{"formula": "Nd3TaO7", "sg": "C2221", "xc": "r2SCAN", "strongest Raman line [cm-1]": 368, "strongest Raman line percent of area": 17, "strongest Raman line efficiency [×10⁻⁹ per cm per sr]": 110, "total Raman efficiency [×10⁻⁹ per cm per sr]": 660, "mean electronic permittivity": 4.34}
{"formula": "MgZn2WO6", "sg": "No. 146", "xc": "r2SCAN", "strongest Raman line [cm-1]": 828, "strongest Raman line percent of area": 30, "strongest Raman line efficiency [×10⁻⁹ per cm per sr]": 470, "total Raman efficiency [×10⁻⁹ per cm per sr]": 1600, "mean electronic permittivity": 4.63}
{"formula": "Ba2Ho(BO3)2Cl", "sg": "P21/m", "xc": "r2SCAN", "strongest Raman line [cm-1]": 336, "mean electronic permittivity": 3.12}